Computed values

Q: What does r2SCAN+rVV10 give for triclinic C₁₆H₁₀F₄I₂N₆O₂ (P-1)?
A: The energy above hull (E_hull) is 314 meV/atom, the cohesive energy is 4.96 eV/atom, the crystal density is 2.35 g/cm³ and the spin-orbit-corrected formation energy per atom is -0.267 eV/atom.

Q: What does r2SCAN+rVV10 give for orthorhombic Ba₂LaSnS₅ (Cmc2₁)?
A: The minimum tin–sulfur bond distance d_min is 2.43 Å, the minimum lanthanum–sulfur bond distance d_min is 2.76 Å and the minimum barium–sulfur bond distance d_min is 3.20 Å.

Task: estimate the DFT (r2SCAN) result for hexagonal Ce₃AlCrS₇ (P6₃).
Answer: Ce 5d partial density of states at the Fermi level per eV per Ce atom 0.034, Ce 4f partial density of states at the Fermi level per eV per Ce atom 0.11, Al 3p partial density of states at the Fermi level per eV per Al atom 0.003, Cr 3d partial density of states at the Fermi level per eV per Cr atom 0.48 and S 3p partial density of states at the Fermi level per eV per S atom 0.033

Q: What does r2SCAN+U give for cubic Sr₂MnTiO₆ (Fm-3m)?
A: The density of states effective mass for electrons is 1.5 m₀, the effective density of states in the conduction band at 300 K is 4.4e+19 cm^-3, the spacing of the two lowest conduction bands in the spin channel of the CBM is 0.16 eV, the effective mass (holes) is 1.8 m₀, the valence band DOS mass is 3.6 m₀ and the effective density of states in the valence band at 300 K is 1.7e+20 cm^-3.

Q: What does DFT (r2SCAN) give for hexagonal Hf₂InN (P6₃/mmc)?
A: The optical dielectric constant (real part, 633 nm) is 5.6 and the imaginary part of the relative permittivity at 633 nm is 20.

Q: What does DFT (r2SCAN) give for the (01-1) triclinic Ge₂O₃F₂ surface (P-1) (terminated by F (out of OF₂), with half a layer of Ge, OF (out of OF₂) and O beneath, from the bulk band edges)?
A: The surface electron affinity is 5.88 eV.

Q: What does r2SCAN+rVV10 give for monoclinic FrRbTiSe₃ (C2/m)?
A: The average volume per atom is 36.6 Å³ per atom.

Q: What does DFT (r2SCAN) give for hexagonal Ta₃GeC₂ (P6₃/mmc)?
A: The C 2p orbital occupancy per atom is 3.3 and the centroid of the occupied C 2p PDOS (EF = 0) is -5.29 eV.

Q: What does DFT (r2SCAN) give for hexagonal NbNi₆Cu (P-6m2)?
A: The main component Vzz of the EFG tensor at Nb is -1.61 ×10²¹ V/m², the η of the EFG at Nb is 0.00, the absolute value of the nuclear quadrupole coupling constant of niobium is 12.4 MHz, the highest pure quadrupole resonance frequency of niobium is 2.07 MHz, the main component Vzz of the EFG tensor at Cu is 1.05 ×10²¹ V/m² and the η of the EFG at Cu is 0.00.

Task: estimate the DFT (r2SCAN) result for cubic LaMgCd₂ (Fm-3m).
Answer: optical dielectric constant (real part, 633 nm) -7.9 and imaginary part of the relative permittivity at 633 nm 18

Task: estimate the r2SCAN+U result for natalyite (NaVSi₂O₆) (at 600 K).
Answer: κL 4.4 W/(m K), lattice thermal conductivity κ_pure of isotopically pure material 4.4 W/(m K), lattice thermal conductivity at a grain size of 100 nm 3.7 W/(m K), thermal diffusivity due to phonons 1.3 mm²/s, constant-volume heat capacity 3.39 MJ/(m³ K) and anharmonic phonon linewidth as a percentage of phonon frequency (weighted by heat capacity) 3.1

Q: What does DFT (r2SCAN) give for monoclinic Ca₂N₂S (C2/c) (+0.8% uniaxial strain along [010])?
A: The calculated E_gap is 0.00 eV.

Q: What does r2SCAN+U+rVV10 give for vivianite-type Co₃(PO₄)₂·8H₂O?
A: The average volume of cobalt atoms by Bader partitioning is 9.2 Å3, the average volume of hydrogen atoms by Bader partitioning is 1.6 Å3, the average volume of phosphorus atoms by Bader partitioning is 2.8 Å3 and the average volume of oxygen atoms by Bader partitioning is 14.5 Å3.

Q: What does DFT (r2SCAN) give for MgB2O4 (C2/c)?
A: The √⟨u_a²⟩ of O at 298 K is 0.064 Å, the √⟨u_b²⟩ of O at 298 K is 0.064 Å and the root-mean-square displacement of oxygen along the c axis at 298 K is 0.059 Å.

Q: What does hybrid DFT (HSE06) give for stannite CuZn₂GaS₄?
A: The calculated E_gap is 2.63 eV.

Q: What does DFT (r2SCAN) give for orthorhombic BaSc₂O₄ (Pnma)?
A: The B0 is 146 GPa.

Q: What does DFT (r2SCAN) give for Cr3B4 (Immm)?
A: The average QTAIM charge of Cr is 0.96 e and the average QTAIM charge of B is -0.72 e.

Task: estimate the DFT (r2SCAN) result for hexagonal Ni₃Ga₂Al (P6/mmm).
Answer: net magnetization 0.00 μ_B/atom

Task: estimate the DFT (r2SCAN) result for Sc6BiAs3P2 (C2/m).
Answer: mean interband ε″ (800–2500 nm) 10

Q: What does MS-B86bl give for monoclinic ordered Al₀.₅Ga₀.₅VO₄ (C2/m) (remark: doubtful)?
A: The electron band mass is 4.22 m₀.

Q: What does DFT (r2SCAN) give for rhombohedral CaNiCuZn (R3m)?
A: The unscreened Drude plasma energy is 5.61 eV, the lowest bare plasma energy over all polarisations is 3.48 eV, the position of the lowest plasmon resonance is 6.41 eV, the plasmonic quality factor −ε1/ε2 at 633 nm is 0.68, the solar absorptance at zero transmittance is 34 % and the daylight transmission at 10 nm thickness is 39 %.

Task: estimate the DFT (r2SCAN) result for monoclinic Li₃In(AsO₄)₂ (C2/m).
Answer: energy spacing of the two uppermost valence bands 0.42 eV

Q: What does r2SCAN+rVV10 give for Cu3ScSe3 (R-3)?
A: The B0 is 75 GPa.

Q: What does r2SCAN + SOC give for n-type conduction in monoclinic AgSc(CO₃)₂ (C2/c)?
A: The absolute Seebeck coefficient S(T = 600 K) at doping level N = 1e+18 cm⁻³ is -746 μV/K, the absolute Seebeck coefficient S(T = 600 K) at doping level N = 1e+19 cm⁻³ is -548 μV/K, the absolute Seebeck coefficient S(T = 600 K) at doping level N = 1e+20 cm⁻³ is -352 μV/K and the absolute Seebeck coefficient S(T = 600 K) at doping level N = 1e+21 cm⁻³ is -166 μV/K.

Task: estimate the DFT (r2SCAN) result for monoclinic Ca₃Ag₂Sn₄ (C2/m) (remark: metallic, and in good metals electrons carry most of the heat).
Answer: bulk modulus divided by modulus of rigidity 2.09, longitudinal speed of sound 3.80 km/s, speed of sound (transverse waves) 2.05 km/s, mean sound velocity vm 2.29 km/s, θD 229 K and theoretical minimum κL 0.50 W/(m K)

Q: What does DFT (LDA) give for cubic CrFe₄Rh (F-43m) (remark: doubtful)?
A: The average volume per atom is 11.0 Å³ per atom.

Q: What does r2SCAN+U give for the (11-20) surface of Ba3Cr2MoO9 (P63/mmc) (ending in 2 O over O, from the bulk band edges)?
A: The surface electron affinity is 3.65 eV.

Q: What does r2SCAN+rVV10 give for triclinic C₁₄H₁₃Cl₂NO₃ (P-1)?
A: The energy spacing of the two uppermost valence bands is 0.16 eV.

Task: estimate the r2SCAN with HSE06 band edges result for Li at the Mg position (Li_{Mg}) in olivine-type Mg₂SiSe₄ (site 4c at 0.23 0.25 0.49, in the growth that favours it most) (remark: further charges may be stable).
Answer: defect formation energy with EF halfway between the VBM and CBM -0.25 eV

Task: estimate the r2SCAN+rVV10 result for melt-quenched amorphous SiTeSe (atomic ratio Si:Te:Se = 31:5:64) (remark: a learned potential made the glass).
Answer: isochoric specific heat capacity from harmonic phonons at 100 K 0.218 J/(g K), isochoric specific heat capacity from harmonic phonons at 150 K 0.270 J/(g K), isochoric specific heat capacity from harmonic phonons at 200 K 0.303 J/(g K), isochoric specific heat capacity from harmonic phonons at 250 K 0.325 J/(g K), isochoric specific heat capacity from harmonic phonons at 300 K 0.339 J/(g K) and isochoric specific heat capacity from harmonic phonons at 400 K 0.355 J/(g K)

Q: What does r2SCAN with HSE06 band edges give for a Fe/InAlAs₂(001) Schottky contact (remark: this method failed a lab check: a barrier's change between two contacts on one III–V crystal; this method failed a lab check: a barrier's change between two nitrides or other such compounds on Si or Ge)?
A: The Schottky barrier to the conduction band is 0.70 eV and the Schottky barrier to the valence band is 0.66 eV.

Task: estimate the r2SCAN + SOC result for n-type conduction in orthorhombic AgHgSBr (Pmma).
Answer: absolute Seebeck coefficient S(T = 900 K) at doping level N = 1e+18 cm⁻³ -496 μV/K, absolute Seebeck coefficient S(T = 900 K) at doping level N = 1e+19 cm⁻³ -300 μV/K and absolute Seebeck coefficient S(T = 900 K) at doping level N = 1e+20 cm⁻³ -126 μV/K